Calculated properties

At the MS1 level, FrAuSe (space group Cmcm, No. 63) shows a volume of the unit cell of 510.4 Å³, a number of formula units Z of 4 and a volume per atom of 42.53 Å³. According to PBEsol, Ba2ScRuO6 (space group Fm-3m, No. 225) has a unit cell volume (Z = 4) of 533.4 Å³. At the SevenNet-0 (machine-learned potential) level, Fe2PdNi6 (space group C2/m) shows a conventional cell volume of 206.4 Å³ and a number of formula units Z of 2. According to r2SCAN, Cd5MgS3Se3 (space group P3m1) has a unit cell volume of 320.1 Å³ and a number of atoms in the cell of 12. According to optB86b-vdW, antiperovskite Ca3AuN has a conventional cell volume (Z = 1) of 109.7 Å³. According to r2SCAN, RbCd2Bi2 (space group P-3m1, No. 164) has a unit cell volume of 181.7 Å³ and a number of atoms in the cell of 5. At the PET-OMAD-S (machine-learned potential) level, LaScPd2In2 (space group P-3m1, No. 164) shows a cell volume V of 129.6 Å³ and a number of formula units Z of 1. At the PBEsol level, cubic LaTiO3 shows a cell volume (Z = 1) of 59.63 Å³. At the r2SCAN level, zinc blende TiC shows a unit-cell volume of 105.1 Å³ and a number of formula units Z of 4. According to r2SCAN, Ca2ThIr2 (space group I4/mmm, No. 139) has a unit-cell volume of 257.2 Å³ and a number of atoms in the cell of 10. According to GAM, PtNiCu2Al6 (space group P3m1, No. 156) has a unit cell volume (10 atoms) of 149.7 Å³. According to HSE06, SrPdAl2 (space group P21/m, No. 11) has a volume of the unit cell of 180.2 Å³ and a number of formula units Z of 2. According to r2SCAN+rVV10, Ag2CuSnTe4 (space group I-42m, No. 121) has a volume of the conventional unit cell of 485.0 Å³, a number of atoms in the cell of 16 and a volume per atom of 30.31 Å³. At the HSE06 level, ScGa2AlN4 (space group Pmm2, No. 25) shows a unit cell volume of 94.77 Å³ and a number of formula units Z of 1. According to r2SCAN+rVV10, wurtzite CdTe (space group P63mc) has a volume of the unit cell (Z = 2) of 138.5 Å³. At the r2SCAN+rVV10 level, La3IrNSe (space group P21/m) shows a volume of the conventional unit cell of 334.3 Å³, a number of formula units Z of 2 and a volume per atom of 27.86 Å³. According to r2SCAN, Zr4Pt5Sn4 (space group P-43m, No. 215) has a unit cell volume of 269.9 Å³ and a number of formula units Z of 1. According to HSEsol, FrKAu2Cl6 (space group P21/m, No. 11) has a conventional cell volume of 608.4 Å³ and a number of atoms in the cell of 20. At the GFN1-xTB (tight binding) level, Ga4As3P (space group P-43m) shows a unit cell volume (8 atoms) of 189.1 Å³. At the HSE06 level, MnB (space group I41/amd, No. 141) (remark: doubtful) shows a unit-cell volume of 140.8 Å³, a number of atoms in the cell of 16 and a volume per atom of 8.802 Å³. At the r2SCAN level, AgBiSF2 (space group Cmcm, No. 63) shows a unit cell volume of 394.3 Å³ and a number of atoms in the cell of 20. According to PBE, MgAuAl (space group F-43m, No. 216) has a unit cell volume (12 atoms) of 243.5 Å³. At the r2SCAN level, Sr2Ag4GaAl3 (space group P-4m2) shows a unit-cell volume of 219.9 Å³, a number of atoms in the cell of 10 and a volume per atom of 21.99 Å³. According to PBEsol, Ge5HfN8 (space group Pm) has a cell volume (14 atoms) of 185.1 Å³.